Calculated properties

| Formula | Symmetry | Theory | Result |
|---|---|---|---|
| rhombohedral CoCu₂Al₄ intermetallic | R3̄m | PBEsol | unit-cell volume (hexagonal axes, Z = 3) 279.1 Å³; volume per atom 13.29 Å³ |
| rhombohedral zirconium zinc nitride (Zr₂ZnN) | R3̄m | PBEsol | unit cell volume (hexagonal axes) 188.5 Å³; number of formula units Z 3 |